DFT results

| Formula | Space group | Theory | Result |
|---|---|---|---|
| SrCoGe2 | R-3m | r²SCAN | cell volume V (hexagonal axes, 12 atoms) 241.4 Å³; volume per atom 20.12 Å³ |
| CaBiAsO6 | P312 | MACE-MPA-0 (machine-learned potential) | conventional cell volume 122.6 Å³; number of atoms in the cell 9; volume per atom 13.62 Å³ |
| CH4N2Te | Pnma | PET-OMat-S+D3(BJ) (machine-learned potential) | unit-cell volume 425.0 Å³; number of atoms in the cell 32 |
| Co7O8Zn | Cm | PBE+U | unit-cell volume 390.1 Å³; number of atoms in the cell 32 |
| Hf4O32RhSr23 | Amm2 | r²SCAN | unit-cell volume 2059 Å³; number of atoms in the cell 120 |
| Br7SY3 | P3m1 | r2SCAN+rVV10 | volume of the unit cell 356.0 Å³; number of atoms in the cell 11 |
| Au3DyGa2 | P6/mmm | MACE-MPA-0 (machine-learned potential) | volume of the conventional unit cell (6 atoms) 118.5 Å³ |
| orthorhombic zinc silicon nitride | - | GGA-PBEsol | cell volume V 164.2 Å³; number of atoms in the cell 16 |
| Ge2O6Si | I-42d | GGA-PBE | conventional cell volume (Z = 4) 582.5 Å³; volume per atom 16.18 Å³ |
| FeO4V2 | Fd-3m | revTPSS | unit cell volume 594.7 Å³; number of atoms in the cell 56 |
| ZnCo2O4 (zinc cobaltite) | R3m | r²SCAN | conventional cell volume (hexagonal axes) 402.8 Å³; number of formula units Z 6 |
| Li4Si2H | Cmmm | r²SCAN | unit cell volume (Z = 2) 181.4 Å³; volume per atom 12.96 Å³ |